When Cu2ZnGeTe4 (space group I-42m) is calculated with r²SCAN+rVV10, the net magnetic moment per formula unit is 0.00 μB.

We ran PBE+U on Ni2Ge2O7 (space group C2/m) (remark: another spin order may be lower) and found that its net moment per formula unit is 2.00 μB.

When Nb4Mo3Co2 (space group P-3m1) is calculated with DFT-PBEsol (remark: another spin order may be lower), the net magnetic moment is 1.90 μB per formula unit.

When TlPaO3 (space group Pm-3m) is calculated with hybrid DFT (HSE06), the magnetic moment per formula unit is 0.00 μB.

We ran DFT (r2SCAN) on TiV2Se4 (space group Fdd2) and found that its magnetic moment per formula unit is 0.00 μB.

We ran r²SCAN+U on Li2SrMnCl6 (space group R3) and found that its net magnetic moment is 5.0 μB/formula unit.

When AuGa4 (space group I4/mmm) is calculated with DFT (r2SCAN), the total spin moment per formula unit is 0.00 μB.

When NaRuP (space group P4/nmm) is calculated with DFT (r2SCAN), the magnetic moment is 0.00 μB per formula unit.

We ran DFT (r2SCAN) on BiMgO2Cl (space group Cmcm) and found that its magnetic moment is 0.00 μB per formula unit.

We ran r²SCAN+rVV10 on InN (indium(III) nitride) (space group F-43m) and found that its magnetic moment is 0.00 μB per formula unit.

When MnPt3Ni12 (space group P4/mmm) is calculated with DFT (r2SCAN) (remark: another spin order may be lower), the net moment is 14.17 μB/formula unit.

When VCrFe (space group P4/nmm) is calculated with DFT-PBEsol (remark: other calculations of this phase find no net moment), the total spin moment is 1.38 μB/formula unit.